Computed values

With r2SCAN with spin-orbit coupling, we obtain for K2Sn2BiAs (Pmn2_1) an energy gap from the r2SCAN meta-GGA with spin-orbit interaction of 0.17 eV. Calculations on WMo2Te6 (R3m) with r2SCAN with spin-orbit coupling yield an energy gap from the r2SCAN meta-GGA with spin-orbit interaction of 0.64 eV. Calculations on Cs2HfO3 (Cmcm) with r2SCAN with spin-orbit coupling yield an energy gap from the r2SCAN meta-GGA with spin-orbit interaction of 4.53 eV.